{"formula": "Zr2UO6", "sg": "No. 12", "xc": "r2SCAN meta-GGA", "remark": "another spin order may be lower", "magnetic moment [μB per formula unit]": 2.00}
{"formula": "V2P3", "sg": "No. 63", "xc": "r2SCAN+rVV10", "total spin moment [μB/formula unit]": 0.00}
{"formula": "CsHgPu2Cl8", "sg": "P2/m", "xc": "r2SCAN+rVV10", "net magnetic moment [μB/formula unit]": 0.00}
{"formula": "CrAlCoO4", "sg": "No. 74", "xc": "r2SCAN+U", "total spin moment [μB/formula unit]": 0.00}
{"formula": "Co7Cu", "sg": "No. 187", "xc": "BEEF-vdW", "remark": "another spin order may be lower", "magnetic moment [μB per formula unit]": 11.32}
{"formula": "Sr3TaO4(PO4)", "sg": "R3m", "xc": "r2SCAN+rVV10", "magnetic moment [μB per formula unit]": 0.00}
{"formula": "InCuTi2", "sg": "No. 139", "xc": "r2SCAN meta-GGA", "net magnetisation per formula unit [μB]": 0.00}
{"formula": "VCu3O6", "sg": "No. 36", "xc": "r2SCAN+U", "net moment [μB/formula unit]": 0.00}
{"formula": "rhombohedral KAsF6", "xc": "PBE0", "net magnetic moment [μB per formula unit]": 0.00}
{"formula": "Ni3Co4", "sg": "I4/mmm", "xc": "r2SCAN meta-GGA", "net magnetic moment [μB/formula unit]": 9.48}
{"formula": "Nb24La7TlO72", "sg": "No. 8", "xc": "r2SCAN meta-GGA", "total magnetic moment per formula unit [μB]": 0.00}
{"formula": "ZnAuMg", "sg": "No. 63", "xc": "r2SCAN meta-GGA", "total magnetic moment [μB per formula unit]": 0.00}